First-principles data

We ran r2SCAN meta-GGA on CuRh (space group Pmmn) and found that its Rh 4d orbital occupancy per atom is 8.3, its Rh 4d-band center vs. EF (occupied states) is -2.82 eV, its Cu 3d orbital occupancy per atom is 9.7 and its Cu 3d-band center vs. EF (occupied states) is -2.63 eV.
When Na₂Se₄SnZn (space group I4̄2m) is calculated with N12-SX, the calculated band gap is 1.76 eV.
When Ca2Mg3Au2Ga (space group Cm) is calculated with r2SCAN meta-GGA, the interband part of Im ε(ω) at a photon energy of 0.5 eV is 97, the interband part of Im ε(ω) at a photon energy of 0.75 eV is 53, the interband part of Im ε(ω) at a photon energy of 1 eV is 39, the interband part of Im ε(ω) at a photon energy of 1.25 eV is 23, the interband part of Im ε(ω) at a photon energy of 1.5 eV is 16 and the interband part of Im ε(ω) at a photon energy of 2 eV is 15.
We ran GGA-PBEsol on Co3Al2 (space group P4/mmm) (+0.5% biaxial strain in the (001) plane) and found that its ε⊥ (normal to the (001) plane) is -0.679 %.
When a-(In₂O₃)₀.₆₂₈(Ga₂O₃)₀.₁₄₂(SiO₂)₀.₂₃ is calculated with r2SCAN with HSE06's shift (remark: a learned potential made the glass), the refractive index (633 nm) is 2.006.
When HfZrGe (space group P-62m) is calculated with r2SCAN meta-GGA, the Ge 4p orbital occupancy per atom is 3.1 and the Ge 4p-band center vs. EF (occupied states) is -2.85 eV.
We ran r2SCAN meta-GGA on B₂Nb₂Ru₅Zr (space group Cmmm) and found that its electronic DOS at the Fermi energy is 0.24 per eV per atom.
When a HfN₅Sc₄(001) slab (space group I4/mmm) is calculated with r2SCAN meta-GGA, the WF is 2.51 eV.
When NiPt₃Si₄ (space group P2₁/m) is calculated with r2SCAN meta-GGA, the density of states at the Fermi level with spin-orbit coupling is 0.26 per eV per atom and the E_coh (SOC) is 5.44 eV/atom.
We ran r2SCAN+rVV10 with HSE06 band edges on R3m GeTe(112̄0) on a Fd3̄m MgSc₂S₄(110) substrate and found that its valence band step from the substrate to the film is 1.83 eV and its conduction band step from the substrate to the film is -0.0709 eV.
We ran r2SCAN meta-GGA on Al₂Pt₃Zr (space group P6₃/mmc) and found that its heat of formation is -1.18 eV/atom.
When AlAu₈Sn₂ (space group C2/m) is calculated with r2SCAN meta-GGA, the mean Bader basin volume V_Bader of Au is 21.4 Å³, the mean Bader basin volume V_Bader of Al is 6.1 Å³ and the mean Bader basin volume V_Bader of Sn is 19.8 Å³.
We ran r2SCAN meta-GGA on YOF (space group Pnma) and found that its pressure coefficient of the highest-frequency mode is 3.9 cm-1/GPa, its Grüneisen constant of the highest-frequency vibration is 0.86, its lowest mode Grüneisen parameter γi, excluding modes below 50 cm-1 is -4.0 and its K0 is 129 GPa.
When holes in AgAsTeO6 (space group P-31c) is calculated with r2SCAN + spin-orbit coupling (remark: The undoped crystal's own electrons and holes change the coefficient by 10 μV/K or more up to 10¹⁸ per cm³ at 600 K and up to 10¹⁹ at 900 K, and the second set's often at heavier doping and lower temperature too. Those values, of which some even have their sign reversed, hang on the gap, and on giving electrons and holes the same relaxation time. r2SCAN usually makes a gap too narrow. HSE06 gives these bands a gap of 2.06 eV), the (S²σ/τ)_max at T = 300 K is 46 ×10¹⁰ W/(m K² s), the (S²σ/τ)_max at T = 600 K is 57 ×10¹⁰ W/(m K² s) and the (S²σ/τ)_max at T = 900 K is 55 ×10¹⁰ W/(m K² s).
We ran PET-OMat-S (machine-learned potential) on Hf₅Ta (space group P6̄2m) and found that its lowest Γ-point phonon frequency excluding acoustic modes (imaginary reported as negative) is 61.56 cm⁻¹.
We ran r2SCAN meta-GGA on IrMgSc (space group P6̄2m) and found that its ε1 at 633 nm is -2.7 and its imaginary part of the dielectric constant at a wavelength of 633 nm is 23.
When Cr₂CuO₆ (space group P1̄) is calculated with r2SCAN+U, the Vzz(Cu) is -11.8 ×10²¹ V/m², the EFG asymmetry parameter η at the Cu site is 0.65, the absolute value of the nuclear quadrupole coupling constant of copper is 63.0 MHz, the highest-frequency Cu NQR line is 33.6 MHz, the Vzz(Cr) is -6.24 ×10²¹ V/m² and the EFG asymmetry parameter η at the Cr site is 0.95.
When C₂Cr₃Ga₂Ta (space group P3m1) is calculated with r2SCAN meta-GGA, the reflectance at a wavelength of 450 nm is 48 %, the reflectance at a wavelength of 550 nm is 53 %, the reflectance at a wavelength of 633 nm is 51 % and the reflectance at a wavelength of 650 nm is 49 %.
We ran DFT-LDA on Al₂Ge (space group P3̄m1) and found that its lowest Γ-point phonon frequency excluding acoustic modes (imaginary reported as negative) is 186.9 cm⁻¹.
We ran SCAN+rVV10 on manganese aluminum (MnAl) (space group Cmcm) and found that its volume per atom is 14.0 Å³ per atom.
We ran DFT-LDA on 3R-CuLaO₂ (+3% uniaxial strain along [11-20], other dimensions held) and found that its lowest Γ-point phonon frequency excluding acoustic modes (imaginary reported as negative) is 113.9 cm⁻¹.
When Cl₆InK₂Mg (space group R3̄m) is calculated with r2SCAN+rVV10, the energy above the convex hull is 95 meV per atom, the E_coh per atom is 3.35 eV/atom and the calculated density is 2.42 g cm⁻³.
We ran r2SCAN+rVV10 on Ag₃S₂Se₂Sn (space group C2) (remark: metallic, and in good metals electrons carry most of the heat) and found that its Pugh's ductility index (B/G) is 6.05, its longitudinal speed of sound is 3.59 km s⁻¹, its shear sound velocity is 1.32 km s⁻¹, its average sound speed v_avg is 1.50 km s⁻¹, its Debye temperature (ΘD) is 153 K and its minimum lattice thermal conductivity is 0.41 W m⁻¹ K⁻¹.
We ran r2SCAN+rVV10 on CaIn₂Sb₂ (space group P6₃/mmc) and found that its reflectance at a wavelength of 450 nm is 52 %, its reflectance at a wavelength of 550 nm is 48 %, its reflectance at a wavelength of 633 nm is 45 % and its reflectance at a wavelength of 650 nm is 44 %.
We ran r2SCAN meta-GGA on lanthanum diphosphide (LaP₂) (space group Cc) and found that its ωLO,max is 445 cm⁻¹.
When Y3Zr4 (space group P63/m) is calculated with r2SCAN meta-GGA, the Vzz(Y) is 8.14 ×10²¹ V/m² and the EFG asymmetry parameter η at the Y site is 0.10.
When TiIr (space group P4/mmm) is calculated with r2SCAN meta-GGA, the bulk elastic modulus is 245 GPa.
When the (10-1) surface of Li2Cu2TeO6 (space group C2/m) (ending in O over 2 O, from the bulk band edges) is calculated with HSE06 hybrid DFT, the surface ionization energy is 7.20 eV.
We ran r2SCAN+rVV10 on Rb₂SeTe₂U (space group C2/m) and found that its heat of formation is -1.33 eV/atom.
We ran r2SCAN meta-GGA on Ga₃Na₃O₁₂Sb₄ (space group I4̄3d) and found that its net magnetic moment μ is 0.00 μ_B/atom.
When the Fe_Be defect in alpha-beryllium diiodide is calculated with r2SCAN+rVV10 with HSE06 band edges, the number of unpaired electrons in the +1 charge state is 5, the number of unpaired electrons in the 0 charge state is 4 and the number of unpaired electrons in the -1 charge state is 3.
When an Al₇Ga₅(100) slab (space group C2/m) (19.7 Å film) is calculated with r2SCAN+D4+SOC, the WF is 4.26 eV.